rhombohedral HfTiC2 (10-14) in R-3m, No. 166 by RPBE -> RPBE ΔE_ads(*H) -0.49 eV, RPBE ΔE_ads(*N) -0.06 eV, RPBE adsorption energy difference E_ads(H) − E_ads(N) -0.43 eV
rhombohedral NdCo2Al (0001) in R-3m, No. 166 by RPBE -> RPBE ΔE_ads(*H) -0.58 eV, RPBE ΔE_ads(*N) -1.55 eV, RPBE adsorption energy difference E_ads(H) − E_ads(N) 0.98 eV
SrAu9Zn2 in I41/amd, (110) surface by RPBE -> RPBE ΔE_ads(*H) -0.026 eV, ΔE_ads(CO) at the RPBE level -0.29 eV, H adsorption energy minus CO adsorption energy (RPBE) 0.27 eV